Computed values

MACE-MPA-0 (machine-learned potential) gives Ti₂As₃S (space group P4mm, no. 99) a conventional cell volume of 100.8 Å³ and a number of atoms in the cell of 6.
DFT-PBEsol gives TaNb₂Au₆ (space group R3̄m, no. 166) a volume of the unit cell (hexagonal axes, 27 atoms) of 454.2 Å³ and a volume per atom of 16.82 Å³.
DFT (r2SCAN) predicts that MgSnSSe (space group C2/m) has a volume of the conventional unit cell of 366.5 Å³ and a number of atoms in the cell of 16.
MACE-MPA-0 (machine-learned potential) predicts that NaLaPb₂O₆ (space group Amm2, no. 38) has a unit cell volume (20 atoms) of 311.0 Å³ and a volume per atom of 15.55 Å³.
r2SCAN+rVV10 gives P₂WO₈ (space group P3̄m1, no. 164) a volume of the conventional unit cell of 129.2 Å³, a number of formula units Z of 1 and a volume per atom of 11.75 Å³.
r2SCAN+rVV10 predicts that 1T-PtSe₂ (space group P3̄m1, no. 164) has a unit-cell volume (Z = 1) of 63.48 Å³.
PET-OMAD-S (machine-learned potential) predicts that MgAgSb (space group F4̄3m, no. 216) has a unit cell volume (Z = 4) of 270.8 Å³.
DFT-PBEsol gives PbSn₂Te₃ (space group Immm, no. 71) a cell volume (Z = 2) of 382.8 Å³.
DFT (r2SCAN) predicts that LiPd5Se (space group P4/mmm) has a conventional cell volume (7 atoms) of 108.9 Å³.
DFT (r2SCAN) predicts that LaNiN3 (space group C2/m) has a unit cell volume (Z = 4) of 319.4 Å³.
revTPSS predicts that Ca₂AlNbO₆ (space group Fm3̄m, no. 225) has a volume of the unit cell (40 atoms) of 461.4 Å³ and a volume per atom of 11.54 Å³.
MACE-MPA-0 (machine-learned potential) predicts that Ca₄CdPb₂ (space group R3̄m, no. 166) has a volume of the unit cell (hexagonal axes) of 681.7 Å³, a number of formula units Z of 3 and a volume per atom of 32.46 Å³.
DFT (r2SCAN) predicts that TiCr₅ (space group C2/m, no. 12) has a cell volume of 144.1 Å³ and a number of formula units Z of 2.
PET-MAD-S 1.6 (machine-learned potential) predicts that NbIn₂ (space group P4/mmm, no. 123) has a unit-cell volume of 65.45 Å³ and a number of atoms in the cell of 3.
DFT (LDA) gives SiSn (space group Imm2, no. 44) a conventional cell volume (12 atoms) of 308.8 Å³ and a volume per atom of 25.73 Å³.
DFT (r2SCAN) predicts that Y₂Pd₆B (space group Fm3̄m, no. 225) has a unit-cell volume (Z = 4) of 582.8 Å³ and a volume per atom of 16.19 Å³.